With r2SCAN+rVV10, we obtain for RbFe2Se3 (Cmcm) (at 300 K) a lattice thermal conductivity along the a axis within a single 100 nm grain of 0.50 W m⁻¹ K⁻¹, a grain-interior phonon thermal conductivity parallel to b at 100 nm grain size of 0.36 W m⁻¹ K⁻¹ and a phonon thermal conductivity in the c direction inside one 100 nm grain of 2.2 W m⁻¹ K⁻¹.
Calculations on Mn2NiO8 (P-3) (at 300 kelvin) with r2SCAN+U+rVV10 yield a lattice thermal conductivity along the a axis within a single 100 nm grain of 3.0 W m⁻¹ K⁻¹, a grain-interior phonon thermal conductivity parallel to b at 100 nm grain size of 3.0 W m⁻¹ K⁻¹ and a phonon thermal conductivity in the c direction inside one 100 nm grain of 0.99 W m⁻¹ K⁻¹.
With r2SCAN+rVV10, we obtain for Ba3Te2Se (P-3m1) (at 600 kelvin) a lattice thermal conductivity along the a axis within a single 100 nm grain of 1.9 W m⁻¹ K⁻¹, a grain-interior phonon thermal conductivity parallel to b at 100 nm grain size of 1.9 W m⁻¹ K⁻¹ and a phonon thermal conductivity in the c direction inside one 100 nm grain of 2.0 W m⁻¹ K⁻¹.
Calculations on Sc3AlO6 (R-3) (at 300 K) with r2SCAN yield a lattice thermal conductivity along the a axis within a single 100 nm grain of 11 W m⁻¹ K⁻¹, a grain-interior phonon thermal conductivity parallel to b at 100 nm grain size of 11 W m⁻¹ K⁻¹ and a phonon thermal conductivity in the c direction inside one 100 nm grain of 9.2 W m⁻¹ K⁻¹.
Calculations on LuNaS2 (R-3m) (at 600 kelvin) with r2SCAN yield a lattice thermal conductivity along the a axis within a single 100 nm grain of 2.2 W m⁻¹ K⁻¹, a grain-interior phonon thermal conductivity parallel to b at 100 nm grain size of 2.2 W m⁻¹ K⁻¹ and a phonon thermal conductivity in the c direction inside one 100 nm grain of 0.69 W m⁻¹ K⁻¹.
Calculations on Cu3TeS3Cl (R3m) (at 300 K) with r2SCAN yield a lattice thermal conductivity along the a axis within a single 100 nm grain of 1.1 W m⁻¹ K⁻¹, a grain-interior phonon thermal conductivity parallel to b at 100 nm grain size of 1.1 W m⁻¹ K⁻¹ and a phonon thermal conductivity in the c direction inside one 100 nm grain of 0.86 W m⁻¹ K⁻¹.
Calculations on VAgAsO6 (C2/c) (at 300 kelvin) with r2SCAN yield a lattice thermal conductivity along the a axis within a single 100 nm grain of 5.7 W m⁻¹ K⁻¹, a grain-interior phonon thermal conductivity parallel to b at 100 nm grain size of 4.8 W m⁻¹ K⁻¹ and a phonon thermal conductivity in the c direction inside one 100 nm grain of 2.7 W m⁻¹ K⁻¹.
With r2SCAN, we obtain for Cu2GaAlSe2S2 (C2) (at 600 K) a lattice thermal conductivity along the a axis within a single 100 nm grain of 1.6 W m⁻¹ K⁻¹, a grain-interior phonon thermal conductivity parallel to b at 100 nm grain size of 1.5 W m⁻¹ K⁻¹ and a phonon thermal conductivity in the c direction inside one 100 nm grain of 1.7 W m⁻¹ K⁻¹.
With r2SCAN, we obtain for CrScZnS4 (Imma) (at 600 kelvin) a lattice thermal conductivity along the a axis within a single 100 nm grain of 3.0 W m⁻¹ K⁻¹, a grain-interior phonon thermal conductivity parallel to b at 100 nm grain size of 3.2 W m⁻¹ K⁻¹ and a phonon thermal conductivity in the c direction inside one 100 nm grain of 2.9 W m⁻¹ K⁻¹.
With r2SCAN+U, we obtain for Mn2Ca3O7 (Cmc21) (at 300 kelvin) a lattice thermal conductivity along the a axis within a single 100 nm grain of 2.8 W m⁻¹ K⁻¹, a grain-interior phonon thermal conductivity parallel to b at 100 nm grain size of 3.5 W m⁻¹ K⁻¹ and a phonon thermal conductivity in the c direction inside one 100 nm grain of 3.7 W m⁻¹ K⁻¹.
With r2SCAN+U, we obtain for Mn2ErO5 (Pbam) (at 600 kelvin) a lattice thermal conductivity along the a axis within a single 100 nm grain of 2.4 W m⁻¹ K⁻¹, a grain-interior phonon thermal conductivity parallel to b at 100 nm grain size of 3.5 W m⁻¹ K⁻¹ and a phonon thermal conductivity in the c direction inside one 100 nm grain of 3.9 W m⁻¹ K⁻¹.
With r2SCAN+U, we obtain for CoGeRuO6 (P-31c) (at 300 kelvin) (remark: metallic, and in good metals electrons carry most of the heat; the lattice part leaves out scattering by electrons, so may be too high) a lattice thermal conductivity along the a axis within a single 100 nm grain of 6.2 W m⁻¹ K⁻¹, a grain-interior phonon thermal conductivity parallel to b at 100 nm grain size of 6.2 W m⁻¹ K⁻¹ and a phonon thermal conductivity in the c direction inside one 100 nm grain of 4.5 W m⁻¹ K⁻¹.
With r2SCAN+rVV10, we obtain for Sr3As2 (Pnma) (at 600 kelvin) a lattice thermal conductivity along the a axis within a single 100 nm grain of 0.75 W m⁻¹ K⁻¹, a grain-interior phonon thermal conductivity parallel to b at 100 nm grain size of 0.98 W m⁻¹ K⁻¹ and a phonon thermal conductivity in the c direction inside one 100 nm grain of 0.62 W m⁻¹ K⁻¹.
With r2SCAN+U, we obtain for perovskite MnCaO3 (Pnma) (at 600 kelvin) a lattice thermal conductivity along the a axis within a single 100 nm grain of 3.9 W m⁻¹ K⁻¹, a grain-interior phonon thermal conductivity parallel to b at 100 nm grain size of 3.9 W m⁻¹ K⁻¹ and a phonon thermal conductivity in the c direction inside one 100 nm grain of 3.7 W m⁻¹ K⁻¹.
Calculations on Ho2SiO5 (P21/c) (at 600 K) with r2SCAN yield a lattice thermal conductivity along the a axis within a single 100 nm grain of 1.3 W m⁻¹ K⁻¹, a grain-interior phonon thermal conductivity parallel to b at 100 nm grain size of 1.6 W m⁻¹ K⁻¹ and a phonon thermal conductivity in the c direction inside one 100 nm grain of 1.6 W m⁻¹ K⁻¹.
With r2SCAN+U, we obtain for CoAs2O6 (P-31m) (at 300 K) a lattice thermal conductivity along the a axis within a single 100 nm grain of 15 W m⁻¹ K⁻¹, a grain-interior phonon thermal conductivity parallel to b at 100 nm grain size of 15 W m⁻¹ K⁻¹ and a phonon thermal conductivity in the c direction inside one 100 nm grain of 7.1 W m⁻¹ K⁻¹.
Calculations on NbKS2 (P63/mmc) (at 600 kelvin) with r2SCAN yield a lattice thermal conductivity along the a axis within a single 100 nm grain of 5.3 W m⁻¹ K⁻¹, a grain-interior phonon thermal conductivity parallel to b at 100 nm grain size of 5.3 W m⁻¹ K⁻¹ and a phonon thermal conductivity in the c direction inside one 100 nm grain of 2.1 W m⁻¹ K⁻¹.
Calculations on PtMg2Ag3O6 (C2/m) (at 300 kelvin) with r2SCAN (remark: metallic, and in good metals electrons carry most of the heat; the lattice part leaves out scattering by electrons, so may be too high) yield a lattice thermal conductivity along the a axis within a single 100 nm grain of 7.3 W m⁻¹ K⁻¹, a grain-interior phonon thermal conductivity parallel to b at 100 nm grain size of 6.4 W m⁻¹ K⁻¹ and a phonon thermal conductivity in the c direction inside one 100 nm grain of 11 W m⁻¹ K⁻¹.
With r2SCAN+rVV10, we obtain for InKTe2 (I4/mcm) (at 300 kelvin) a lattice thermal conductivity along the a axis within a single 100 nm grain of 0.70 W m⁻¹ K⁻¹, a grain-interior phonon thermal conductivity parallel to b at 100 nm grain size of 0.70 W m⁻¹ K⁻¹ and a phonon thermal conductivity in the c direction inside one 100 nm grain of 2.3 W m⁻¹ K⁻¹.
With r2SCAN, we obtain for BaTm2ZnO5 (Pnma) (at 600 K) a lattice thermal conductivity along the a axis within a single 100 nm grain of 2.0 W m⁻¹ K⁻¹, a grain-interior phonon thermal conductivity parallel to b at 100 nm grain size of 2.5 W m⁻¹ K⁻¹ and a phonon thermal conductivity in the c direction inside one 100 nm grain of 1.8 W m⁻¹ K⁻¹.
Calculations on MnOF (Imma) (at 600 kelvin) with r2SCAN+U yield a lattice thermal conductivity along the a axis within a single 100 nm grain of 7.2 W m⁻¹ K⁻¹, a grain-interior phonon thermal conductivity parallel to b at 100 nm grain size of 1.8 W m⁻¹ K⁻¹ and a phonon thermal conductivity in the c direction inside one 100 nm grain of 2.9 W m⁻¹ K⁻¹.
Calculations on AlGaZn3Se6 (R3) (at 300 kelvin) with r2SCAN yield a lattice thermal conductivity along the a axis within a single 100 nm grain of 2.6 W m⁻¹ K⁻¹, a grain-interior phonon thermal conductivity parallel to b at 100 nm grain size of 2.6 W m⁻¹ K⁻¹ and a phonon thermal conductivity in the c direction inside one 100 nm grain of 3.0 W m⁻¹ K⁻¹.
Calculations on La2Ti2O7 (C2/m) (at 300 K) with r2SCAN yield a lattice thermal conductivity along the a axis within a single 100 nm grain of 4.2 W m⁻¹ K⁻¹, a grain-interior phonon thermal conductivity parallel to b at 100 nm grain size of 2.1 W m⁻¹ K⁻¹ and a phonon thermal conductivity in the c direction inside one 100 nm grain of 2.7 W m⁻¹ K⁻¹.
With r2SCAN+rVV10, we obtain for MnCsAs (P4/nmm) (at 300 kelvin) a lattice thermal conductivity along the a axis within a single 100 nm grain of 2.8 W m⁻¹ K⁻¹, a grain-interior phonon thermal conductivity parallel to b at 100 nm grain size of 2.8 W m⁻¹ K⁻¹ and a phonon thermal conductivity in the c direction inside one 100 nm grain of 0.91 W m⁻¹ K⁻¹.
Calculations on BiAu2Cs4Sb (Amm2) (at 300 kelvin) with r2SCAN+rVV10 yield a lattice thermal conductivity along the a axis within a single 100 nm grain of 0.30 W m⁻¹ K⁻¹, a grain-interior phonon thermal conductivity parallel to b at 100 nm grain size of 0.44 W m⁻¹ K⁻¹ and a phonon thermal conductivity in the c direction inside one 100 nm grain of 0.28 W m⁻¹ K⁻¹.
Calculations on monoclinic Lu2O3 (at 600 kelvin) with r2SCAN yield a lattice thermal conductivity along the a axis within a single 100 nm grain of 1.9 W m⁻¹ K⁻¹, a grain-interior phonon thermal conductivity parallel to b at 100 nm grain size of 2.6 W m⁻¹ K⁻¹ and a phonon thermal conductivity in the c direction inside one 100 nm grain of 1.9 W m⁻¹ K⁻¹.
With r2SCAN, we obtain for Ca2ZnAsN (P21/m) (at 300 K) a lattice thermal conductivity along the a axis within a single 100 nm grain of 2.5 W m⁻¹ K⁻¹, a grain-interior phonon thermal conductivity parallel to b at 100 nm grain size of 3.7 W m⁻¹ K⁻¹ and a phonon thermal conductivity in the c direction inside one 100 nm grain of 1.6 W m⁻¹ K⁻¹.
With r2SCAN, we obtain for KAgNpS3 (Cmcm) (at 300 K) a lattice thermal conductivity along the a axis within a single 100 nm grain of 2.0 W m⁻¹ K⁻¹, a grain-interior phonon thermal conductivity parallel to b at 100 nm grain size of 0.43 W m⁻¹ K⁻¹ and a phonon thermal conductivity in the c direction inside one 100 nm grain of 1.7 W m⁻¹ K⁻¹.
With r2SCAN, we obtain for Li12Na3CsGe4O16 (I4/m) (at 300 kelvin) a lattice thermal conductivity along the a axis within a single 100 nm grain of 1.1 W m⁻¹ K⁻¹, a grain-interior phonon thermal conductivity parallel to b at 100 nm grain size of 1.1 W m⁻¹ K⁻¹ and a phonon thermal conductivity in the c direction inside one 100 nm grain of 1.5 W m⁻¹ K⁻¹.
With r2SCAN, we obtain for NaSr3BiO6 (R-3c) (at 600 K) a lattice thermal conductivity along the a axis within a single 100 nm grain of 1.6 W m⁻¹ K⁻¹, a grain-interior phonon thermal conductivity parallel to b at 100 nm grain size of 1.6 W m⁻¹ K⁻¹ and a phonon thermal conductivity in the c direction inside one 100 nm grain of 1.8 W m⁻¹ K⁻¹.
Calculations on IrCuCa3O6 (C2/c) (at 600 kelvin) with r2SCAN yield a lattice thermal conductivity along the a axis within a single 100 nm grain of 1.9 W m⁻¹ K⁻¹, a grain-interior phonon thermal conductivity parallel to b at 100 nm grain size of 1.2 W m⁻¹ K⁻¹ and a phonon thermal conductivity in the c direction inside one 100 nm grain of 1.9 W m⁻¹ K⁻¹.
Calculations on Sc2Se3O10 (P21/c) (at 300 kelvin) with r2SCAN yield a grain-interior phonon thermal conductivity parallel to b at 100 nm grain size of 1.0 W m⁻¹ K⁻¹ and a phonon thermal conductivity in the c direction inside one 100 nm grain of 0.73 W m⁻¹ K⁻¹.